formula, space group, case, method, remark, result
LaCuMg₂Se₄, Cmcm, -, r²SCAN, -, Pugh's ratio B/G 2.34; compressional wave velocity 4.45 km/s; S-wave velocity VS 2.32 km/s; average sound velocity 2.60 km/s; Debye characteristic temperature 275 K; κ_min 0.64 W m⁻¹ K⁻¹
MgGa₂Te₂Se₂, C2, -, r2SCAN+rVV10, -, inverse volume compressibility 36.3 GPa
NaLaSnO₄, P4/nmm, -, GGA-PBEsol, -, E_f -2.29 eV atom⁻¹
YRuSb, Pnma, -, r²SCAN, -, interband contribution to ε2 at 3 eV 12; interband contribution to ε2 at 5 eV 9.5
HfCo₄Rh, F4̄3m, -, r²SCAN, -, Vzz(Hf) 0.00 ×10²¹ V/m²; Vzz(Co) -3.99 ×10²¹ V/m²; electric field gradient asymmetry η at the cobalt nucleus 0.00; absolute value of the nuclear quadrupole coupling constant of cobalt 40.5 MHz; highest zero-field quadrupole resonance frequency of the Co nuclei 8.68 MHz; Vzz(Rh) 0.00 ×10²¹ V/m²
Sr₂MgSbAs, Cmc2₁, -, HSE06+SOC, -, 900 K conductivity-to-relaxation-time ratio (undoped) 0.0015 ×10¹⁸ per Ω m s
CuSb(PO₄)₂, P2₁/m, -, r²SCAN, -, first-neighbor distance r(P–O) 1.50 angstrom; first-neighbor distance r(Cu–O) 1.88 angstrom; first-neighbor distance r(Sb–O) 2.07 angstrom
Sr₂O(CN₂), R3̄m, vacancy on the nitrogen sublattice, r2SCAN with HSE06 band edges, further charges may be stable, no. of unpaired e⁻ (charge +1) 0.00; no. of unpaired e⁻ (charge 0) 1; no. of unpaired e⁻ (charge -1) 0.00; no. of unpaired e⁻ (charge -3) 0.00
Li2ScInCl6, R-3, -, r2SCAN+rVV10, -, ab-plane effective electron mass 2.7 mₑ; electron effective mass along [001] 2.1 mₑ
"La₀.₅Y₀.₅ScO₃/BaTiO₃ interface, coherently strained to (001)-oriented BaTiO₃", -, -, a dielectric-dependent hybrid+SOC, this method failed a lab check: barrier for electrons, conduction band step from La₀.₅Y₀.₅ScO₃ to BaTiO₃ -2.815 eV
Ti₃SiN₂, P6₃/mmc, Ga at infinite dilution, r²SCAN, it replaces Si; with a chemical potential of -0.39 eV for the replaced atom, heat of solution ΔH_sol from the pure element -0.54 eV
Rb3ScPu2Te6, C2/m, -, r2SCAN+rVV10, -, net magnetic moment μ 0.00 μB per atom